DFT results

| compound | space group | case | method | remark | result |
|---|---|---|---|---|---|
| ordered W0.5Mo0.5S2 | P-6m2, No. 187 | P-6m2 order with 50% unlike pairs | rev-vdW-DF2 | - | total energy with respect to the P-6m2 configuration with 0% unlike-atom pairs -1.689 meV per atom |
| orthorhombic ZrSi(001)/cubic GaN(110) stack | - | - | r2SCAN+rVV10 | this method failed a lab check: work of separation | work of separation per unit area 2.18 J m-2 |
| FeO(OH)·H2O | P2_1/c, No. 14 | - | r2SCAN+U+rVV10 | - | largest atom-resolved magnetic moment 3.94 Bohr magnetons; magnetic polarization J 0.00 T; energy of the lowest non-ferromagnetic order relative to the ferromagnetic state -166 meV per magnetic atom |
| Mn2Na2Br7 | C2/m, No. 12 | - | r2SCAN+U+rVV10 shifted to the HSE06 gap | - | refractive index extrapolated to infinite wavelength 2.43; high-frequency dielectric constant 5.92; optical anisotropy Δn in the long-wavelength limit 1.172; optical anisotropy Δn (589 nm) 0.523; direct absorption edge (α = 1 μm⁻¹) 0.90 eV |